Computed values

Formula & Space group & Method & Result \\
\hline
monoclinic K$_{3}$Sc$_{2}$NpS$_{6}$ (potassium scandium neptunium sulfide) & C2/m & DFT-r2SCAN & d$_{NN}$(Sc–S) 2.64 Å; d$_{NN}$(Np–S) 2.80 Å; d$_{NN}$(K–S) 3.09 Å \\
tetragonal Al$_{2}$Te$_{5}$ (aluminum telluride) & I4/m & r2SCAN+rVV10 & d$_{NN}$(Al–Te) 2.64 Å; minimum Te–Te interatomic distance 3.04 Å \\
Cs3Sb2I9 & P-3m1 & r2SCAN+rVV10 & d$_{NN}$(Sb–I) 2.89 Å; d$_{NN}$(Cs–I) 4.19 Å \\
trigonal Bi$_{2}$Sn$_{2}$S$_{5}$ (bismuth tin sulfide) & P-3m1 & r2SCAN+rVV10 & d$_{NN}$(Bi–S) 2.73 Å; d$_{NN}$(Sn–S) 2.87 Å \\
La2CrAl3 & R-3m & DFT-r2SCAN & d$_{NN}$(Cr–Al) 2.84 Å; minimum La–La interatomic distance 3.31 Å \\
rhombohedral Ca$_{4}$ZnTa$_{3}$N$_{8}$ (calcium zinc tantalum nitride) & R-3m & DFT-r2SCAN & d$_{NN}$(Ta–N) 2.13 Å; d$_{NN}$(Zn–N) 2.25 Å; d$_{NN}$(Ca–N) 2.37 Å \\
LaIrPtAl5 & Imm2 & DFT-r2SCAN & d$_{NN}$(Ir–Al) 2.36 Å; d$_{NN}$(Pt–Al) 2.39 Å; d$_{NN}$(La–Pt) 3.31 Å \\
ZnGaAl & Amm2 & DFT-r2SCAN & d$_{NN}$(Zn–Ga) 2.62 Å; d$_{NN}$(Zn–Al) 2.72 Å \\